First-principles data

Q: What does r2SCAN meta-GGA give for Zn4B6O12Te (I-43m)?
A: The conventional cell volume is 465.5 Å³ and the number of atoms in the cell is 46.

Task: estimate the r2SCAN+rVV10 result for SrZn4Te5 (P213).
Answer: conventional cell volume (40 atoms) 1169 Å³ and volume per atom 29.22 Å³

Q: What does DFT (PBEsol) give for K3SmAs2S8 (C2/c)?
A: The conventional cell volume (Z = 4) is 1533 Å³.

Task: estimate the MACE-MPA-0 (machine-learned potential) result for Sn2CGe (P3m1).
Answer: conventional cell volume 355.4 Å³ and number of atoms in the cell 16

Q: What does DFT (PBE) give for Sr3CoFe2O6 (P4/mmm)?
A: The conventional cell volume (Z = 1) is 161.8 Å³.

Task: estimate the HSE06 hybrid DFT result for Hf2Cu2AlSiAs2 (P-4m2).
Answer: conventional cell volume (8 atoms) 129.6 Å³

Q: What does r2SCAN+rVV10 give for KLaCdTe3 (R3m)?
A: The conventional cell volume (hexagonal axes) is 670.1 Å³, the number of atoms in the cell is 18 and the volume per atom is 37.23 Å³.

Q: What does MACE-MPA-0 (machine-learned potential) give for ScLuO3 (R-3c)?
A: The conventional cell volume (hexagonal axes) is 405.1 Å³, the number of formula units Z is 6 and the volume per atom is 13.50 Å³.

Task: estimate the r2SCAN meta-GGA result for ZnSc2S4 (Imma).
Answer: conventional cell volume 555.8 Å³ and number of atoms in the cell 28

Task: estimate the SevenNet-0 (machine-learned potential) result for YInAlN3 (P3m1).
Answer: conventional cell volume 72.74 Å³ and number of atoms in the cell 6

Q: What does DFT (PBEsol) give for NaAuC2N2 (R-3)?
A: The conventional cell volume (hexagonal axes, Z = 9) is 923.5 Å³.

Task: estimate the DFT (PBEsol) result for A15 Ta.
Answer: conventional cell volume 145.4 Å³ and number of atoms in the cell 8

Task: estimate the DFT (PBEsol) result for Al3PtAu2 (P4/mmm).
Answer: conventional cell volume 92.24 Å³, number of atoms in the cell 6 and volume per atom 15.37 Å³

Task: estimate the SevenNet-0 (machine-learned potential) result for Y3Tl (Pm-3m).
Answer: conventional cell volume 116.7 Å³ and number of atoms in the cell 4

Q: What does DFT (PBEsol) give for Ga2BNP2 (Cm)?
A: The conventional cell volume is 168.4 Å³ and the number of atoms in the cell is 12.

Task: estimate the r2SCAN meta-GGA result for ScCo4Al8 (I4/mmm).
Answer: conventional cell volume 355.2 Å³ and number of formula units Z 2

Task: estimate the DFT (PBEsol) result for CaHfN2 (I41/amd).
Answer: conventional cell volume (Z = 4) 202.8 Å³

Q: What does PET-OMat-S (machine-learned potential) give for Hf2MnFeIr2Al2 (P-4m2)?
A: The conventional cell volume is 118.8 Å³ and the number of atoms in the cell is 8.

Task: estimate the PET-MAD-S 1.6 (machine-learned potential) result for CaPbSe2 (R-3m).
Answer: conventional cell volume (hexagonal axes, Z = 3) 336.1 Å³ and volume per atom 28.01 Å³

Task: estimate the r2SCAN meta-GGA result for NiSi (Pmmn).
Answer: conventional cell volume 45.29 Å³, number of atoms in the cell 4 and volume per atom 11.32 Å³

Q: What does r2SCAN+U give for TaV3O4(PO4)4 (I4)?
A: The conventional cell volume (56 atoms) is 641.2 Å³.

Q: What does r2SCAN+rVV10 give for CoC4N2H4Cl2 (Cmmm)?
A: The conventional cell volume is 293.3 Å³, the number of atoms in the cell is 26 and the volume per atom is 11.28 Å³.

Task: estimate the DFT (PBEsol) result for CaMgAg2Zn (F222).
Answer: conventional cell volume (20 atoms) 419.9 Å³

Q: What does HSE12s give for FrRbSe4 (C2/m) (remark: doubtful: it relaxed to a cell whose proportions differ from the given one's by over 8%)?
A: The conventional cell volume is 429.2 Å³, the number of formula units Z is 2 and the volume per atom is 35.76 Å³.